Computed values

Within DFT-HSE06, HfMoZr2Si4 in Pmmm (remark: without LO-TO splitting) is found to have a highest-frequency Γ mode without LO–TO splitting of 389 cm^-1.
CoCrF6 in P-1 was studied in r²SCAN+U (remark: without LO-TO splitting), where its highest-frequency Γ mode without LO–TO splitting equals 591 cm^-1.
Au2CuIn4 in R-3m was studied in DFT-HSE06 (remark: without LO-TO splitting), where its highest-frequency Γ mode without LO–TO splitting equals 207 cm^-1.
AlH6Sm in R-3m was studied in PET-OMat-S (machine-learned potential) (remark: without LO-TO splitting), where its highest-frequency Γ mode without LO–TO splitting equals 1678 cm^-1.
Within r²SCAN+D3(BJ), ClI3Ti in P63mc (under 6 GPa pressure) (remark: without LO-TO splitting) is found to have a highest-frequency Γ mode without LO–TO splitting of 475 cm^-1.
Within DFT-r2SCAN, AsGa3O7 in R3m (remark: without LO-TO splitting) is found to have a highest-frequency Γ mode without LO–TO splitting of 967 cm^-1.
Within SevenNet-l3i5 (machine-learned potential), AlLiNi2 in P4/mmm (remark: without LO-TO splitting) is found to have a highest-frequency Γ mode without LO–TO splitting of 492 cm^-1.
Al2GaLa2Pb in P-6m2 was studied in PET-MAD-S 1.6 (machine-learned potential) (remark: without LO-TO splitting), where its highest-frequency Γ mode without LO–TO splitting equals 319 cm^-1.
Within PET-OMat-S (machine-learned potential), RuSi2Zr2 in Immm (uniaxial [001] strain of -0.5%) (remark: without LO-TO splitting) is found to have a highest-frequency Γ mode without LO–TO splitting of 421 cm^-1.
Within LDA+SOC, AlGaN4Sc2 in P3m1 (remark: without LO-TO splitting) is found to have a highest-frequency Γ mode without LO–TO splitting of 755 cm^-1.
Within PET-OMat-S (machine-learned potential), Mn5Sc4Y in P4/mmm (remark: without LO-TO splitting) is found to have a highest-frequency Γ mode without LO–TO splitting of 198 cm^-1.
Within PET-MAD-S 1.6 (machine-learned potential), Au4Sb4Sr in I4/m (remark: without LO-TO splitting) is found to have a highest-frequency Γ mode without LO–TO splitting of 179 cm^-1.